DFT results

We ran r²SCAN on orthorhombic TiPN3 (Amm2, No. 38) and found that its hole mass (along c) is 0.77 m_e, its hole mass (along b) is 0.84 m_e and its hole mass (along a) is 8.4 m_e.
We ran r²SCAN on triclinic La13Al2 (P-1, No. 2) and found that its calculated band gap is 0.00 eV.
When melt-quenched amorphous germanium-arsenic-selenium (16 at.% Ge, 31 at.% As and 53 at.% Se) is calculated with r²SCAN (remark: a learned potential made the glass), the static dielectric constant is 10.435.
We ran r²SCAN on cubic PtZn7 (Fm-3m, No. 225) and found that its states at Fermi level with spin-orbit coupling is 0.22 per eV per atom and its cohesive energy with spin-orbit coupling is 2.10 eV/atom.
We ran r2SCAN+rVV10 on CsLiThBr6 (P-31c) and found that its formation energy is -1.92 eV per atom.
When tetragonal ScIr2B2 (I4/mmm, No. 139) is calculated with r²SCAN, the nearest neighbours (B–B) is 1.98 Å, the nearest neighbours (Ir–B) is 2.21 Å and the nearest neighbours (Sc–Ir) is 2.85 Å.
When the Fm-3m RbCl(100)/P21/c TaON(11-1) interface is calculated with r2SCAN+rVV10, the work of separation is 0.397 J/m², the shortest distance across is 2.72 Å and the interface dipole is -1.50 eV.
When hole carriers in monoclinic BaC2S2O6F6 (C2/c, No. 15) is calculated with HSE06+SOC (remark: The holes are so heavy that they may hop rather than move in bands, which the calculation assumes), the highest power factor over relaxation time (300 K) is 8.8 ×10¹⁰ W/(m K² s), the highest power factor over relaxation time (600 K) is 10 ×10¹⁰ W/(m K² s) and the highest power factor over relaxation time (900 K) is 10 ×10¹⁰ W/(m K² s).
We ran LDA+U on tetragonal AgCuAsO4 (I-4, No. 82) and found that its volume is 12.8 Å³ per atom.
We ran r²SCAN on tetragonal CaLaIn2 (P4/mmm, No. 123) and found that its states at the Fermi level per eV per atom of its element (Ca 3d) is 0.27, its states at the Fermi level per eV per atom of its element (La 5d) is 0.77, its states at the Fermi level per eV per atom of its element (La 4f) is 0.096, its states at the Fermi level per eV per atom of its element (In 5s) is 0.040 and its states at the Fermi level per eV per atom of its element (In 5p) is 0.39.
When triclinic BiNiO(AsO4) (P-1, No. 2) is calculated with HSE, the calculated band gap is 4.47 eV.
When tetragonal La5InSe4 (I4/m, No. 87) is calculated with r²SCAN, the volume is 30.0 Å³ per atom.